First-principles data

- Sr₂YAu₄Ga₃ (P4̄m2): r²SCAN density of electronic states at ε_F 0.44 per eV per atom
- M'-YTaO4 (P2/c), Y on Ta's site, in the growth that favours it most: r2SCAN with HSE06 band edges (remark: further charges may be stable) defect formation energy at mid-gap 0.50 eV
- Tl₆MoO₁₂ (R3̄): r²SCAN Mo–O nearest-neighbor distance 1.92 Å, Tl–O nearest-neighbor distance 2.12 Å
- KTi₆Nb₃Pb₃Sn₂ (C2/m): a learned potential, on a structure that the potential relaxed and DFT didn't volume after relaxation with a machine-learning interatomic potential instead of DFT 21.46 Å3/atom, MLIP formation energy (MLIP-relaxed structure, no DFT relaxation) -0.244 eV/atom, energy relative to competing phases from a machine-learning potential, on a geometry optimized with the potential but not with DFT 42 meV/atom
- Zr₂ON₂ (P1): r²SCAN energy offset between the first and second valence bands 0.00 eV
- NiTiVS₄ (Cm): r²SCAN Ni 3d orbital occupancy per atom 8.5, DOS-weighted average of E − E_VBM over occupied Ni 3d states -2.82 eV, Ti 3d orbital occupancy per atom 2.7, DOS-weighted average of E − E_VBM over occupied Ti 3d states -3.22 eV, V 3d orbital occupancy per atom 3.8, DOS-weighted average of E − E_VBM over occupied V 3d states -1.92 eV
- TaNb₅As₂P₄ (Imm2), under biaxial strain of -3% in the (001) plane, other dimensions fixed: r²SCAN lowest Γ-point phonon frequency excluding acoustic modes (imaginary reported as negative) 62.71 1/cm
- Ba₂MgAg₃Sn₄ (C222), As-on-Sn substitution (site 1 of 3), substitution level 1/12: r²SCAN a-axis length 6.726 Å, b-axis lattice constant 6.763 Å, c-axis lattice parameter 11.92 Å, average distance from the dopant site to its 4 nearest neighbors 2.786 Å, ΔV/V (per-atom volumes) -0.733 %
- Ta₂Ni₄Pt (C2/m): r²SCAN formation energy from the elements -0.39 eV/atom
- 2H-tungsten disulfide (P6₃/mmc), [0001]–[11̄00] shear strain: +4.5%: r2SCAN+D3(BJ) lowest Γ-point phonon frequency excluding acoustic modes (imaginary reported as negative) 21.02 1/cm
- Bi2MgInO6 (R3): r²SCAN average net Bader charge per Bi atom 2.03 e, average net Bader charge per Mg atom 1.76 e, average net Bader charge per In atom 1.93 e, average net Bader charge per O atom -1.29 e
- potassium hydrosulfide (KHS) (P2₁/m): HSE12 calculated electronic band gap 4.74 eV
- In2Al2P3Sb (R3m), -1% biaxial strain in the (11-20) plane: HSE a-axis length 4.119 Å, c-axis lattice parameter 40.17 Å, volumetric mass density 4.170 g/cc, mean NN distance 2.448 Å, shortest bond length from P to its first coordination sphere 2.346 Å, distance from P to its farthest first-shell neighbor 2.540 Å
- La₂AgCuO₂Te₂ (P4̄m2): r²SCAN rigidity modulus 16.8 GPa, modulus of elasticity 46.8 GPa, Poisson's coefficient ν 0.39, volumetric mass density 7.11 g/cc, bulk modulus B 67.5 GPa, universal anisotropy index (5G_V/G_R + K_V/K_R − 6) 7.1
- Cu₂ZnSiSeS₃ (Cm): DD-r2SCANH with spin-orbit coupling calculated electronic band gap 2.47 eV
- AgCd₂AlTe₄ (I4̄2m), biaxially strained by +3% in the (001) plane: r²SCAN E_strained − E_unstrained 7.235 meV/atom, ⟨σ_∥⟩ (tension positive) 1.144 GPa
- Cr4GaC2P (P-6m2): r²SCAN magnetic moment at the Ga site 0.09 μ_B, magnetic moment at the P site -0.12 μ_B
- CaAu₃Al₇ (R3̄c): r²SCAN one-dimensional rms displacement of Ca atoms at 0 K 0.050 Å, one-dimensional rms displacement of Au atoms at 0 K 0.032 Å, one-dimensional rms displacement of Al atoms at 0 K 0.054 Å
- Na2SrSn4 (C2/c): r²SCAN volume-normalized absorption cross section of a small nanosphere in water (400–700 nm) 12 μm²/μm³, volume-normalized absorption cross section of a small nanosphere in water (700–1350 nm) 3.5 μm²/μm³
- Zr₆Sn₂O (P4/mnc): r²SCAN ⟨V_Bader⟩(Zr) 18.3 Å^3, ⟨V_Bader⟩(Sn) 30.0 Å^3, ⟨V_Bader⟩(O) 10.6 Å^3
- Mg5S4Te (I-4m2), +2% biaxial strain in the (001) plane, other dimensions held: LDA E_strained − E_unstrained 7.034 meV/atom, ⟨σ_∥⟩ (tension positive) 2.164 GPa
- NbFeP (Pnma): r2SCAN+SOC (remark: The undoped crystal's own electrons and holes change the coefficient by 10 μV/K or more up to 10²¹ per cm³ at 300 K, up to 10²¹ at 600 K and up to 10²¹ at 900 K, and the second set's often at heavier doping and lower temperature too. Those values, of which some even have their sign reversed, hang on the overlap, and on giving electrons and holes the same relaxation time. r2SCAN can close a real gap) σ/τ (undoped, 300 K) 66 ×10¹⁸ per Ω m s, σ/τ (undoped, 600 K) 65 ×10¹⁸ per Ω m s, σ/τ (undoped, 900 K) 67 ×10¹⁸ per Ω m s
- (010) Ba₂CaUO₆ surface (P2₁/c), 6.1 Å slab: HSEsol calculated electronic band gap 3.44 eV
- (110) LaYAgCu surface (P4mm), 10.0 Å slab: HSE electron work function 2.96 eV